Calculated properties

HSE06, as a correction to r²SCAN+rVV10 predicts that the (110) surface of chalcopyrite LiGaTe2 in I-42d (atoms: as cut) has an E_vac − E_VBM (HSE06) of 5.45 eV and a surface electron affinity (EA) from the HSE06 hybrid functional of 3.03 eV.
DFT-r2SCAN gives NiAuSn2 in Pmmn an interband part of Im ε(ω) at a photon energy of 0.5 eV of 71, an interband part of Im ε(ω) at a photon energy of 0.75 eV of 58, an interband part of Im ε(ω) at a photon energy of 1 eV of 48, an interband part of Im ε(ω) at a photon energy of 1.25 eV of 37, an interband part of Im ε(ω) at a photon energy of 1.5 eV of 26 and an interband part of Im ε(ω) at a photon energy of 2 eV of 19.
DFT-r2SCAN predicts that CrLi4S8Ti3 in No. 8 has a ΔH_f of -1.53 eV/atom.
r²SCAN with HSE06 band edges predicts that Cl on O's site in WO3 in P21/c (site 4e at 0.25 0.18 0.49) (remark: further charges may be stable) has a (+/0) charge transition level below the CBM of 0.02 eV.